{"compound": "Zr3Co2IrGa3", "space_group": "P-62m", "method": "r²SCAN", "permittivity at 633 nm (ε1)": 14, "permittivity at 633 nm (ε2)": 27}
{"compound": "Ca3 Ga2 P4", "space_group": "No. 15", "system": "Cr_Ga", "method": "HSE06", "transition level above valence band (+1/0) [eV]": 0.04, "transition level below conduction band (+1/0) [eV]": 1.64, "transition level above valence band (0/-1) [eV]": 0.46, "transition level below conduction band (0/-1) [eV]": 1.23, "transition level above valence band (-1/-2) [eV]": 1.27, "transition level below conduction band (-1/-2) [eV]": 0.42}
{"compound": "calcium selenogallate (CaGa2Se4)", "space_group": "No. 70", "system": "Se_i", "method": "r²SCAN with HSE06 band edges", "zero phonon line (electron capture at charge -1) [eV]": 1.56, "relaxation energy (electron capture at charge -1) [eV]": 0.56, "mean phonon energy (electron capture at charge -1) [meV]": 16, "lower bound on the Huang Rhys factor (electron capture at charge -1)": 34.1, "classical barrier to nonradiative capture (electron capture at charge -1) [eV]": 0.45, "emission peak if radiative (electron capture at charge -1) [eV]": 1.00}
{"compound": "Na4In3AlS8", "space_group": "R-3m", "method": "r²SCAN with spin–orbit coupling", "valence spin splitting [meV]": 0.00, "valence spin splitting coefficient α [eV Å]": 0.00, "conduction spin splitting [meV]": 0.00, "conduction spin splitting coefficient α [eV Å]": 0.00}
{"compound": "Se5 Te1", "space_group": "No. 5", "system": "H_i", "method": "HSE06", "transition level above valence band (+1/-1) [eV]": 0.78, "transition level below conduction band (+1/-1) [eV]": 0.60}
{"compound": "Ca4 Ga2 Ni3 Rh3", "space_group": "No. 166", "method": "r²SCAN", "formation energy [eV per atom]": -0.4}
{"compound": "Ca2Ir2Pt", "space_group": "Immm", "method": "r²SCAN", "interband ε2 (0.5 eV)": 6.4, "interband ε2 (0.75 eV)": 13, "interband ε2 (1 eV)": 18, "interband ε2 (1.25 eV)": 14, "interband ε2 (1.5 eV)": 13, "interband ε2 (2 eV)": 9.2}
{"compound": "S3 Sc4", "space_group": "No. 65", "method": "r²SCAN", "states at the Fermi level [per eV per atom]": 0.47}